Computed values

At the r2SCAN + SOC level, MnFeRhGa (P-4m2) shows an orbital moments (spins along c, Rh) of -0.003 μB, an orbital moments (spins along a, Fe) of 0.051 μB and an orbital moments (spins along a, Rh) of 0.005 μB.
At the r2SCAN+rVV10 level, RbMgScTe₃ (P2₁/m, monoclinic) shows a mean Bader basin volume (Rb) of 29.6 Å³, a mean Bader basin volume (Mg) of 6.9 Å³, a mean Bader basin volume (Sc) of 12.2 Å³ and a mean Bader basin volume (Te) of 50.9 Å³.
At the r2SCAN+rVV10 level, Mn15Si26 (I-42d) shows a net magnetic moment of 0.02 μB per atom.
According to DFT-r2SCAN, Lu₂Si₂O₇ (P4₃2₁2, tetragonal) has a mean phonon frequency (Lu) of 140 cm-1, a mean phonon frequency (Si) of 587 cm-1 and a mean phonon frequency (O) of 500 cm-1.
According to r2SCAN with HSE06 band edges, a nitrogen-on-oxygen substitution (N_O) in low-temperature monoclinic BiPO₄ (Wyckoff 4e, x = 0.35, y = 0.6, z = 0.04) has an emission width at 300 K (electron capture at charge 0) of 0.75 eV.
At the DFT (LDA) level, VCr7 (I4/mmm) shows a density of states within about 0.2 eV of the Fermi level of 0.622 states/eV per atom.
At the DFT-r2SCAN level, Y6As3P2S (C2/m) shows an elastic constant (C11) of 197 GPa, an elastic constant (C12) of 31.5 GPa, an elastic constant (C13) of 34.5 GPa, an elastic constant (C22) of 166 GPa, an elastic constant (C23) of 65.7 GPa and an elastic constant (C33) of 161 GPa.
According to DFT-r2SCAN, NbNiAl (Imma, orthorhombic) has a mean Bader charge (Nb) of 0.68 e, a mean Bader charge (Ni) of -1.68 e and a mean Bader charge (Al) of 1.00 e.